r²SCAN predicts that Ti3ZnC in Pm-3m has an incompressibility of 160 GPa.
SevenNet-l3i5 (machine-learned potential) predicts that Zn₅CdSe₄TeS in P3 has an incompressibility of 54 GPa.
r2SCAN+U gives Cr₃In₂O₈ in C2/m an incompressibility of 185 GPa.
r2SCAN+rVV10 gives nitrosonium hexafluorophosphate ((NO)(PF₆)) in P1 an incompressibility of 25 GPa.
r²SCAN gives Ru₂YSb₂ in I4/mmm an incompressibility of 128 GPa.
r2SCAN+rVV10 gives CuSr₆Sb₂ in P6̄2m an incompressibility of 29 GPa.
r²SCAN predicts that Hf4MoC4 in I4/m has an incompressibility of 220 GPa.
r2SCAN+rVV10 gives La5Y3P8 in R-3m an incompressibility of 82 GPa.
GGA-PBEsol predicts that PdSrF₆ in Fm3̄m has an incompressibility of 51 GPa.
PET-OMat-S (machine-learned potential) gives RuWNb₂O₈ in Cmmm an incompressibility of 228 GPa.
r²SCAN gives AgZr₂Sc₆ in P6̄2m an incompressibility of 68 GPa.
r²SCAN gives Pt₂IrSc₄ in R3̄m an incompressibility of 126 GPa.
GGA-PBEsol gives SbAu₃ in Pmmn an incompressibility of 109 GPa.
r²SCAN gives InRh₂Ti₂ in P4/mbm an incompressibility of 165 GPa.
r²SCAN predicts that IrCo₅Fe₂ in I4/mmm has an incompressibility of 217 GPa.
r²SCAN predicts that TmRh3C in Pm-3m has an incompressibility of 221 GPa.
r²SCAN predicts that CaLa3Mg2 in P4/mmm has an incompressibility of 28 GPa.
r²SCAN predicts that Al₂MnCr in P4mm has an incompressibility of 94 GPa.
r²SCAN gives Sr2Pt4ZnSi3 in P-4m2 an incompressibility of 125 GPa.
GGA-PBEsol predicts that Hf2OsZn in Fm-3m has an incompressibility of 178 GPa.
PET-OMat-S (machine-learned potential) predicts that Sn₄Fe in I4/mmm has an incompressibility of 54 GPa.
r²SCAN predicts that cubic dititanium carbide has an incompressibility of 148 GPa.
r²SCAN predicts that Ga₂Ag₃Ca in Cmmm has an incompressibility of 76 GPa.
r²SCAN gives InZn₃Ba₄ in I4/mmm an incompressibility of 23 GPa.
r²SCAN predicts that Ga₃RhMg₂ in P6₃/mmc has an incompressibility of 99 GPa.
r2SCAN+rVV10 predicts that SnCoTh in P6̄2m has an incompressibility of 121 GPa.
r²SCAN gives perovskite-type Rh₃DyB an incompressibility of 197 GPa.
PET-MAD-S 1.6 (machine-learned potential) predicts that ordered InP₀.₇₅Sb₀.₂₅ in Pmm2 has an incompressibility of 58 GPa.
r²SCAN gives BiAuNb in I4/mmm an incompressibility of 86 GPa.
r²SCAN predicts that RuNiHf₂Sb₂ in I4̄2d has an incompressibility of 148 GPa.
r²SCAN gives Ru₅Zr₂GeSi₂ in P4/mbm an incompressibility of 223 GPa.
r²SCAN gives WAlSi in P3212 an incompressibility of 206 GPa.